BaInAs (space group No. 156) was studied in DFT-LDA, where its volume of the conventional unit cell (3 atoms) equals 91.89 Å³ and its volume per atom equals 30.63 Å³.

Within OFR2, BaSrAs₂ (space group No. 187) is found to have a volume of the conventional unit cell of 131.0 Å³ and a number of formula units Z of 1.

Within r²SCAN, Sc₄HfN₄ (space group No. 87) is found to have a volume of the conventional unit cell of 230.6 Å³ and a number of formula units Z of 2.

Within GGA-PBEsol, ZrScRh₁₀ (space group No. 12) is found to have a volume of the conventional unit cell (Z = 2) of 344.6 Å³.

Within HSEsol, GeO2 (space group Pbca) is found to have a volume of the conventional unit cell (24 atoms) of 226.3 Å³ and a volume per atom of 9.430 Å³.

Within rVV10, Te₂As₂Se (space group No. 166) is found to have a volume of the conventional unit cell (hexagonal axes) of 417.5 Å³ and a number of atoms in the cell of 15.

MoPt3 (space group I4/mmm) was studied in HISS, where its volume of the conventional unit cell (8 atoms) equals 118.6 Å³.

MgZr4(PO4)6 (space group Pc) was studied in r²SCAN, where its volume of the conventional unit cell equals 993.3 Å³ and its number of formula units Z equals 2.

Within r²SCAN, K₃P (space group No. 194) is found to have a volume of the conventional unit cell of 280.1 Å³ and a number of atoms in the cell of 8.

Within GGA-PBEsol, PtTe (space group No. 84) is found to have a volume of the conventional unit cell (16 atoms) of 378.2 Å³.

Within r²SCAN, Mg₇Pd₂Ag (space group No. 156) is found to have a volume of the conventional unit cell (10 atoms) of 201.9 Å³.

Within HSE, Ti₂TaNbC₄ (space group No. 47) is found to have a volume of the conventional unit cell of 84.25 Å³, a number of atoms in the cell of 8 and a volume per atom of 10.53 Å³.

Within HSE, K2Cu2GeS4 (space group C222) is found to have a volume of the conventional unit cell of 425.0 Å³ and a number of formula units Z of 2.

ZrAl₂Si (space group No. 63) was studied in SCAN, where its volume of the conventional unit cell (Z = 4) equals 265.6 Å³.

Within GGA-PBE, In₂GaAlSe₆ (space group No. 187) is found to have a volume of the conventional unit cell of 253.6 Å³ and a number of atoms in the cell of 10.

NbO2 (space group I41/amd) was studied in r2SCAN+SOC, where its volume of the conventional unit cell equals 141.8 Å³ and its number of formula units Z equals 4.

Li₃Co₂NbO₆ (space group No. 12) was studied in MACE-MPA-0 (machine-learned potential), where its volume of the conventional unit cell (Z = 2) equals 239.4 Å³.

NaMgBN₂ (space group No. 119) was studied in GGA-PBEsol, where its volume of the conventional unit cell equals 147.9 Å³ and its number of atoms in the cell equals 10.

CaBrCl (space group P2/m) was studied in r²SCAN, where its volume of the conventional unit cell (Z = 2) equals 185.9 Å³.

Within r²SCAN, Sr3Pt7Ga2 (space group R-3m) is found to have a volume of the conventional unit cell (hexagonal axes) of 693.0 Å³ and a number of atoms in the cell of 36.

Hf2Zr4RuSn2 (space group Amm2) was studied in GGA-PBEsol, where its volume of the conventional unit cell (18 atoms) equals 377.3 Å³ and its volume per atom equals 20.96 Å³.

La₅SbTe₅ (space group No. 12) was studied in r2SCAN+rVV10, where its volume of the conventional unit cell (Z = 2) equals 807.8 Å³ and its volume per atom equals 36.72 Å³.

zinc-blende BeSe (space group F-43m) was studied in rSCAN, where its volume of the conventional unit cell (Z = 4) equals 137.1 Å³.

Within r²SCAN, HfMnNi₂ (space group No. 225) is found to have a volume of the conventional unit cell (Z = 4) of 226.2 Å³.